Calculated properties

rubidium vanadium chloride (RbVCl3) (P6_3/mmc) / r2SCAN+U+rVV10 / volume of the unit cell 251.8 Å³ / number of atoms in the cell 10